DFT results

With DFT (r2SCAN), we obtain for SrPaTaO6 (P-6c2) a formation energy of -3.46 eV/atom. With HSE06+D3, we obtain for LaSe₂ (P2₁/c, No. 14) a formation energy of -2.08 eV/atom. Calculations on Li₂NiOsH₆ (Fm-3m, No. 225) with DFT (r2SCAN) yield a formation energy of -0.16 eV/atom. With r2SCAN+rVV10, we obtain for AgBeBO3 (P21) a formation energy of -2.02 eV/atom. With revPBE, we obtain for Hg3S2Se (Cc) a formation energy of -0.33 eV/atom. With DFT (PBE), we obtain for Na₆GeAs (P-6m2, No. 187) a formation energy of -0.21 eV/atom. With r2SCAN+rVV10, we obtain for Ta₄MoCN₄ (Amm2, No. 38) a formation energy of -1.16 eV/atom. Calculations on Re₂RuB (Cmc2₁, No. 36) with DFT (r2SCAN) yield a formation energy of -0.20 eV/atom. As measured, OsSe2 (Pa-3) has a formation enthalpy of -28.7 kcal/mol (298 K). With DFT (PBEsol), we obtain for OsSe₂ (P4₂/mnm, No. 136) a formation energy of 0.01 eV/atom. As measured, FeTiO3 (ilmenite, R-3) has a formation enthalpy of -297.9 kcal/mol (298 K). With DFT (r2SCAN), we obtain for FeTiO₃ (R3c, No. 161) a formation energy of -2.52 eV/atom. With r2SCAN+rVV10, we obtain for NaAsS₂ (Cc, No. 9) a formation energy of -0.72 eV/atom. With DFT (r2SCAN), we obtain for CaRu₂Ge₂ (I4/mmm, No. 139) a formation energy of -0.56 eV/atom. Calculations on SrMgSbH (P3m1, No. 156) with DFT (r2SCAN) yield a formation energy of -0.81 eV/atom. With DFT (PBEsol), we obtain for WTaC₂ (P3m1, No. 156) a formation energy of 0.31 eV/atom. Calculations on Ti4Pd3Si4 (Pm) with DFT (r2SCAN) yield a formation energy of -0.70 eV/atom. Calculations on Tl₄CaF₆ (R-3c, No. 167) with DFT (r2SCAN) yield a formation energy of -2.45 eV/atom. In the lab, NiO(OH) (phase not stated) shows a formation enthalpy of -391.2 kJ/mol (298 K). Calculations on NiO(OH) (P2₁, No. 4) with r2SCAN+U yield a formation energy of -1.00 eV/atom. Calculations on ZrPtSn (Pnma, No. 62) with DFT (r2SCAN) yield a formation energy of -0.81 eV/atom. With r2SCAN+rVV10, we obtain for CsIn₂C₄ (Pmma, No. 51) a formation energy of -0.07 eV/atom. Calculations on ordered Zr₀.₂₅Ti₀.₇₅N (Pm-3m, No. 221) with DFT (PBEsol) yield a formation energy of -1.85 eV/atom. Experimentally, Na2CO3 (C2/m) has a formation enthalpy of -1131 kJ/mol, or -1.954 eV/atom (298 K). Calculations on Na2CO3 (Pmmn) with DFT (r2SCAN) yield a formation energy of -1.86 eV/atom. With r2SCAN+rVV10, we obtain for Cs₃BaSbTe (P-6m2, No. 187) a formation energy of -1.10 eV/atom. Calculations on YAu2Sn (Fm-3m) with DFT (PBEsol) yield a formation energy of -0.73 eV/atom. Calculations on KCaSb (P63/mmc) with r2SCAN+rVV10 yield a formation energy of -0.94 eV/atom. Calculations on ordered ZnS₀.₅Se₀.₅ (P-6m2, No. 187) with DFT (r2SCAN) yield a formation energy of -0.56 eV/atom. With r2SCAN+rVV10, we obtain for K₂Pd₃Bi₃ (P-6m2, No. 187) (no spin) a formation energy of -0.34 eV/atom. With r2SCANh, we obtain for ThO(TeO₃) (P2₁/m, No. 11) a formation energy of -2.54 eV/atom. With DFT (r2SCAN), we obtain for CaFeN₂ (Pna2₁, No. 33) a formation energy of -0.55 eV/atom. Calculations on RbMnO(TeO₃) (C2/m, No. 12) with r2SCAN+U yield a formation energy of -1.71 eV/atom. With r2SCAN+rVV10, we obtain for YPoSe (Immm) a formation energy of -1.54 eV/atom. Calculations on Fe₂GeS₄ (I-42m, No. 121) with DFT (r2SCAN) yield a formation energy of -0.48 eV/atom. Calculations on ordered ScTa₀.₅Nb₀.₅N₂O (Amm2, No. 38) with r2SCAN+rVV10 (remark: doubtful: it includes the strain energy of another functional's geometry) yield a formation energy of -2.06 eV/atom.